{"formula": "MgZnSn2As4", "sg": "I-4", "xc": "r2SCAN+rVV10", "Bader partial charge averaged over Mg sites [e]": 1.59, "Bader partial charge averaged over Zn sites [e]": 0.59, "Bader partial charge averaged over Sn sites [e]": 0.83, "Bader partial charge averaged over As sites [e]": -0.96}
{"formula": "Al₃Pt₂Zn", "sg": "Pmc2₁", "xc": "DFT (r2SCAN)", "Bader partial charge averaged over Pt sites [e]": -3.10, "Bader partial charge averaged over Zn sites [e]": 0.30, "Bader partial charge averaged over Al sites [e]": 1.97}
{"formula": "Y2MnGa6", "sg": "Fm-3m", "xc": "DFT (r2SCAN)", "Bader partial charge averaged over Y sites [e]": 1.61, "Bader partial charge averaged over Mn sites [e]": 0.26, "Bader partial charge averaged over Ga sites [e]": -0.58}
{"formula": "calcite LuBO3", "sg": "R-3c", "xc": "DFT (r2SCAN)", "Bader partial charge averaged over Lu sites [e]": 2.30, "Bader partial charge averaged over B sites [e]": 2.42, "Bader partial charge averaged over O sites [e]": -1.57}
{"formula": "Ag3Sn", "sg": "Fm-3m", "xc": "DFT (r2SCAN)", "Bader partial charge averaged over Ag sites [e]": -0.07, "Bader partial charge averaged over Sn sites [e]": 0.22}
{"formula": "CoGa₂Sc₈", "sg": "C2/m", "xc": "DFT (r2SCAN)", "Bader partial charge averaged over Sc sites [e]": 1.13, "Bader partial charge averaged over Co sites [e]": -3.57, "Bader partial charge averaged over Ga sites [e]": -2.72}
{"formula": "AlFe₂Si", "sg": "P4/mmm", "xc": "DFT (r2SCAN)", "Bader partial charge averaged over Fe sites [e]": -1.13, "Bader partial charge averaged over Al sites [e]": 2.21, "Bader partial charge averaged over Si sites [e]": 0.05}
{"formula": "LaPdRhSn₂", "sg": "P2₁/m", "xc": "DFT (r2SCAN)", "Bader partial charge averaged over La sites [e]": 1.60, "Bader partial charge averaged over Rh sites [e]": -1.14, "Bader partial charge averaged over Pd sites [e]": -0.81, "Bader partial charge averaged over Sn sites [e]": 0.17}
{"formula": "Br₆K₃U", "sg": "P2₁/c", "xc": "r2SCAN+U", "Bader partial charge averaged over K sites [e]": 0.86, "Bader partial charge averaged over U sites [e]": 2.03, "Bader partial charge averaged over Br sites [e]": -0.77}
{"formula": "B₂FeHf₂", "sg": "P4/mbm", "xc": "DFT (r2SCAN)", "Bader partial charge averaged over Hf sites [e]": 1.63, "Bader partial charge averaged over Fe sites [e]": -0.44, "Bader partial charge averaged over B sites [e]": -1.41}
{"formula": "Ga₃Pt₂Y", "sg": "P6/mmm", "xc": "DFT (r2SCAN)", "Bader partial charge averaged over Y sites [e]": 1.77, "Bader partial charge averaged over Pt sites [e]": -1.20, "Bader partial charge averaged over Ga sites [e]": 0.21}
{"formula": "Bi₂MnO₆Sc", "sg": "C2/c", "xc": "r2SCAN+U", "Bader partial charge averaged over Bi sites [e]": 1.90, "Bader partial charge averaged over Mn sites [e]": 1.85, "Bader partial charge averaged over Sc sites [e]": 2.08, "Bader partial charge averaged over O sites [e]": -1.29}
{"formula": "NiO₈P₂Te", "sg": "P2₁/m", "xc": "r2SCAN+U", "Bader partial charge averaged over Ni sites [e]": 1.46, "Bader partial charge averaged over P sites [e]": 3.87, "Bader partial charge averaged over Te sites [e]": 2.57, "Bader partial charge averaged over O sites [e]": -1.47}
{"formula": "LiMgPdSb", "sg": "F4̄3m", "xc": "DFT (r2SCAN)", "Bader partial charge averaged over Li sites [e]": 0.86, "Bader partial charge averaged over Mg sites [e]": 1.58, "Bader partial charge averaged over Pd sites [e]": -1.37, "Bader partial charge averaged over Sb sites [e]": -1.07}
{"formula": "C₃GeHf₄", "sg": "P6₃/mmc", "xc": "DFT (r2SCAN)", "Bader partial charge averaged over Hf sites [e]": 1.90, "Bader partial charge averaged over Ge sites [e]": -1.19, "Bader partial charge averaged over C sites [e]": -2.14}
{"formula": "Ir₂La₅Rh", "sg": "Cmcm", "xc": "DFT (r2SCAN)", "Bader partial charge averaged over La sites [e]": 1.19, "Bader partial charge averaged over Rh sites [e]": -1.81, "Bader partial charge averaged over Ir sites [e]": -2.06}
{"formula": "güggenite (Cu₂MgO₃)", "xc": "DFT (r2SCAN)", "Bader partial charge averaged over Cu sites [e]": 1.11, "Bader partial charge averaged over Mg sites [e]": 1.76, "Bader partial charge averaged over O sites [e]": -1.33}
{"formula": "MnYZn₁₁", "sg": "C2/m", "xc": "DFT (r2SCAN)", "Bader partial charge averaged over Y sites [e]": 1.63, "Bader partial charge averaged over Mn sites [e]": 0.28, "Bader partial charge averaged over Zn sites [e]": -0.17}
{"formula": "Rh₅SiV₂", "sg": "Pbam", "xc": "DFT (r2SCAN)", "Bader partial charge averaged over V sites [e]": 1.27, "Bader partial charge averaged over Rh sites [e]": -0.67, "Bader partial charge averaged over Si sites [e]": 0.82}
{"formula": "AuMo₅Ta₆", "sg": "Immm", "xc": "DFT (r2SCAN)", "Bader partial charge averaged over Ta sites [e]": 0.72, "Bader partial charge averaged over Mo sites [e]": -0.54, "Bader partial charge averaged over Au sites [e]": -1.57}
{"formula": "Ge₄Ni₃Sc₂", "sg": "Cmce", "xc": "DFT (r2SCAN)", "Bader partial charge averaged over Sc sites [e]": 1.54, "Bader partial charge averaged over Ni sites [e]": -0.40, "Bader partial charge averaged over Ge sites [e]": -0.47}
{"formula": "Cs2CrCl4", "sg": "I4/mmm", "xc": "r2SCAN+U+rVV10", "Bader partial charge averaged over Cs sites [e]": 0.86, "Bader partial charge averaged over Cr sites [e]": 1.39, "Bader partial charge averaged over Cl sites [e]": -0.78}
{"formula": "Ca₂Rb₃S₆U", "sg": "C2/m", "xc": "r2SCAN+rVV10", "Bader partial charge averaged over Rb sites [e]": 0.80, "Bader partial charge averaged over Ca sites [e]": 1.52, "Bader partial charge averaged over U sites [e]": 2.21, "Bader partial charge averaged over S sites [e]": -1.27}
{"formula": "Ag₇Ca₂", "sg": "Cmcm", "xc": "DFT (r2SCAN)", "Bader partial charge averaged over Ca sites [e]": 1.40, "Bader partial charge averaged over Ag sites [e]": -0.40}